LuSi2TaO8 [I-4]
functional: DFT-PBEsol
elastic Debye temperature θD: 584.8 K

Dy2OS2 [Pnma], (100) surface
functional: DFT-r2SCAN
remark: 4f levels left out
surface electron affinity (semilocal DFT): 2.90 eV
E_vac − E_VBM (semilocal DFT): 5.47 eV

MnFe2Al3 [P4/mmm], at 8 GPa
functional: PET-OMat-S (machine-learned potential)
softest optical mode frequency at q = 0 (negative if unstable): 178.2 cm⁻¹

Co7Au2 [P-31m, no. 162], with the lattice vectors of Pd7Au2
functional: vdW-DF-cx
net spin moment: 1.40 Bohr magnetons per atom

W2MoTe6 [P-6m2, no. 187]
functional: DFT-r2SCAN
remark: signs depend on the cell's orientation
d22 coefficient for second-harmonic generation: -21.5 pm/V

RbYO2 [R-3m, no. 166], point defect V_Y
functional: r²SCAN with HSE06 band edges
number of singly occupied orbitals in the -2 charge state: 1
number of singly occupied orbitals in the -3 charge state: 0.00

CrNiC [Pmn21, no. 31]
functional: DFT-r2SCAN
cell volume per atom: 10.2 A^3/atom

Sc4Ru2Cu [R-3m, no. 166]
functional: DFT-r2SCAN
N_3d(EF) of Sc in states/(eV·Sc atom): 0.77
N_4d(EF) of Ru in states/(eV·Ru atom): 0.25
N_3d(EF) of Cu in states/(eV·Cu atom): 0.031

Sr2V0.75Sn0.25O4 [I4/mmm], random alloy
functional: r²SCAN+U
cell volume per atom: 13.7 A^3/atom

YLuCo4Ge4 [Cmmm, no. 65]
functional: DFT-r2SCAN
cell volume per atom: 15.3 A^3/atom

LaTi(PO4)2 [C2, no. 5], 600 K
functional: r²SCAN+U
phononic part of the thermal conductivity: 1.7 W m-1 K-1
κL (isotopically pure): 1.7 W m-1 K-1
lattice thermal conductivity including grain-boundary scattering (100 nm grains): 1.6 W m-1 K-1
lattice component of thermal diffusivity: 0.62 mm²/s
CV/V: 2.79 MJ/(m³ K)
heat-capacity-weighted anharmonic linewidth-to-frequency ratio in percent: 5.4

Ba3MgTaNbO9 [P3m1], at 600 K
functional: DFT-r2SCAN
frequency at 50% cumulative lattice thermal conductivity: 65 cm⁻¹
frequency at 90% cumulative lattice thermal conductivity: 309 cm⁻¹